Simulation summary

* RuAl(110)/1L MoSe2 junction: r2SCAN+rVV10 with HSE06 band edges (remark: this method failed a lab check: a barrier's change between two contacts, against spectra) barrier height Φ_Bn 0.810 eV, barrier height Φ_Bp 0.995 eV
* Sb2Te(0001) on a SrNb2O6(011) substrate: r2SCAN+rVV10 with HSE06 band edges (remark: this method failed a lab check: a barrier's change between two metals on one substrate) barrier height Φ_Bn 1.52 eV, barrier height Φ_Bp 2.99 eV
* Zr2Si on Ge(001): r2SCAN with HSE06 band edges barrier height Φ_Bn 0.50 eV, barrier height Φ_Bp 0.16 eV
* Y5Ge3/GaAs(100) stack: r2SCAN with HSE06 band edges (remark: this method failed its lab check) barrier height Φ_Bn 0.29 eV, barrier height Φ_Bp 0.93 eV
* Fm-3m GdSb(100) on Fm-3m MgSe(100): r2SCAN+rVV10 with HSE06 band edges (remark: this method failed a lab check: a barrier's change between two metals on one substrate; 4f levels left out) barrier height Φ_Bn 0.90 eV, barrier height Φ_Bp 1.64 eV
* RuO2/InP(110) stack: r2SCAN with HSE06 band edges (remark: this method failed a lab check: a barrier's change between two contacts on one III–V crystal; this method failed a lab check: a barrier's change between two nitrides or other such compounds on Si or Ge) barrier height Φ_Bn -0.163 eV, barrier height Φ_Bp 1.50 eV
* Cu2GeTe3(010) on a cubic GeTe(110) substrate: r2SCAN+rVV10 with HSE06 band edges (remark: this method failed a lab check: a barrier's change between two metals on one substrate) barrier height Φ_Bn 0.43 eV, barrier height Φ_Bp -0.15 eV
* Ta2C/Ge(111) stack: r2SCAN with HSE06 band edges (remark: this method failed its lab check) barrier height Φ_Bn 0.47 eV, barrier height Φ_Bp 0.18 eV
* Mo3B2(100) on a BiO2(11-1) substrate: r2SCAN+rVV10 with HSE06 band edges (remark: this method failed a lab check: a barrier's change between two metals on one substrate) barrier height Φ_Bn 0.284 eV, barrier height Φ_Bp 2.03 eV
* Zr9S2(001) on a CdZnTe2(001) [zincblende (100)] substrate: r2SCAN+rVV10 with HSE06 band edges (remark: this method failed a lab check: a barrier's change between two metals on one substrate) barrier height Φ_Bn 0.65 eV, barrier height Φ_Bp 0.88 eV
* Hf2Ga/CdTe(110) stack: r2SCAN with HSE06 band edges (remark: this method failed its lab check) barrier height Φ_Bn -0.22 eV, barrier height Φ_Bp 1.46 eV
* Cr(110)/1L SnSe2 junction: r2SCAN+rVV10 with HSE06 band edges (remark: the sheet didn't stay whole; this method failed a lab check: a barrier's change between two contacts, against spectra) barrier height Φ_Bn 0.526 eV, barrier height Φ_Bp 0.909 eV
* Pt2Ga3 on GaN(0001): r2SCAN with HSE06 band edges (remark: this method failed its lab check) barrier height Φ_Bn 0.94 eV, barrier height Φ_Bp 2.21 eV
* MoN/InAs(100) stack: r2SCAN with HSE06 band edges (remark: this method failed a lab check: a barrier's change between two contacts on one III–V crystal; this method failed a lab check: a barrier's change between two nitrides or other such compounds on Si or Ge) barrier height Φ_Bn -0.671 eV, barrier height Φ_Bp 0.920 eV
* NiBi2 on AlN(000-1): r2SCAN with HSE06 band edges (remark: this method failed its lab check) barrier height Φ_Bn 3.38 eV, barrier height Φ_Bp 2.23 eV
* orthorhombic perovskite-type CaTiO3(100) covered by Cr(110): r2SCAN+rVV10 with HSE06 band edges barrier height Φ_Bn 0.0675 eV